Formula, Space group, System, Functional, Remark, Result
CuGeF4, C2/c, at 6 GPa, r²SCAN0, -, largest atomic spin magnetic moment 0.853 Bohr magnetons
trirutile Li2GeF6, -, "H at an interstitial site, under the most favorable growth conditions for the defect", r²SCAN with HSE06 band edges, -, defect formation energy with E_F halfway between the VBM and CBM 1.24 eV
BaCdS2, "Pnma, no. 62", -, DFT (r2SCAN), -, D_calc 4.77 g/cm3; energy relative to competing phases 17 meV atom⁻¹; cohesive energy 3.87 eV/atom
Bi2O3, "P-42_1c, no. 114", -, DFT (r2SCAN), -, electron effective mass m* 0.36 m_0
HfNb2Ga2, P4/mbm, -, DFT (r2SCAN), -, "ħω_p (intraband, unscreened) 4.09 eV; unscreened plasma energy (minimum over polarisation directions) 3.11 eV; first (lowest) plasmon energy 18.65 eV; solar-weighted absorptance of an optically thick sample 48 %; visible light transmittance of a 10 nm film 28 %; hyperbolic bandwidth 0.00 eV"
KAgCd2Cl6, "C2/c, no. 15", -, r²SCAN+rVV10, -, potassium electric field gradient (V_zz) -1.51 ×10²¹ V/m²; EFG asymmetry (K) 0.20; abs(C_Q) for K 2.21 MHz; highest ν_NQR(K) 1.11 MHz; silver electric field gradient (V_zz) -10.8 ×10²¹ V/m²; EFG asymmetry (Ag) 0.24
NaCl-type SrO, -, "temperature: 300, grain: 20, mass of: O, mass: 4.0", "Boltzmann equation in r²SCAN, with O's mass set to 4", -, "orientationally averaged lattice thermal conductivity κ_lat with boundary scattering in 20 nm grains and the mass of one element changed (r²SCAN-BTE, T = 300 K) 8.22 W m-1 K-1"
Zr4AuGe, "P4/mcc, no. 124", "Bi substituting for Ge, 1 in every 4 substituted", BEEF-vdW, -, N(E) within ~0.4 eV of E_F 0.939 states/eV per atom
ZnO, -, Na substituting for Zn next to Na substituting for Zn, hybrid DFT (HSE06), shallow levels aren't counted, highest thermodynamically stable charge state -1 e; q_min (most negative stable charge) -2 e
TlPdUSe3, "Cmcm, no. 63", -, r²SCAN+rVV10, -, magnetization M 0.00 Bohr magnetons per atom
LaYPd4Sn2, "P-6m2, no. 187", -, DFT (r2SCAN), -, SC gap 0.053 meV; superconducting London penetration depth 49 nm; SC coherence length (ξ) 1700 nm; electronic heat capacity coefficient renormalised by electron-phonon coupling 14 mJ/(K² mol of formula units); D(E_F) including both spins 0.50 per eV per atom; ħω_p 4.8 eV
Li2BaSe2, "I4/mmm, no. 139", -, hybrid DFT (HSE06), -, calculated band gap E_g 2.59 eV
YHf2Ga9, "P4/mmm, no. 123", -, DFT (r2SCAN), -, ε_1 at 633 nm -5.4; absorptive part ε_2 of the complex permittivity for 633 nm light 23
HfSn4S8Se2, "C2/m, no. 12", +3% (001) biaxial strain, SevenNet-l3i5+D3(BJ) (machine-learned potential), -, strain energy per atom 7.749 meV atom⁻¹; average in-plane stress (σ_xx + σ_yy)/2 (tensile > 0) 1.645 GPa
V2NiAl, P4/mmm, -, DFT (r2SCAN), -, "ħω_p (intraband, unscreened) 4.02 eV; unscreened plasma energy (minimum over polarisation directions) 3.78 eV; first (lowest) plasmon energy 17.80 eV; solar-weighted absorptance of an optically thick sample 43 %; visible light transmittance of a 10 nm film 19 %; hyperbolic bandwidth 0.00 eV"
La3Mg9Ag2, "Immm, no. 71", -, DFT (r2SCAN), -, V/N 25.6 Å³/atom